Computed values

thortveitite (Sc2Si2O7) (space group C2/m) / r²SCAN / conventional cell volume (22 atoms) 253.0 Å³
O5SW2 (space group No. 99) / HSE / unit cell volume 151.6 Å³ / number of atoms in the cell 8
Ir2La5O12 (space group No. 12) / r²SCAN / cell volume 586.0 Å³ / number of formula units Z 2 / volume per atom 15.42 Å³
xenotime yttrium phosphate / GGA-PBE / unit cell volume 293.8 Å³ / number of atoms in the cell 24
GaTaZr2 (space group No. 225) / r²SCAN / volume of the conventional unit cell 313.3 Å³ / number of atoms in the cell 16
NiSn3Y3 (space group No. 12) / r²SCAN / cell volume V 685.2 Å³ / number of formula units Z 4
In9Rh2 (space group No. 14) / r²SCAN / volume of the unit cell (22 atoms) 482.1 Å³
ordered PbCdS1.5Te0.5 (space group No. 38) / SG4 / conventional cell volume (16 atoms) 474.4 Å³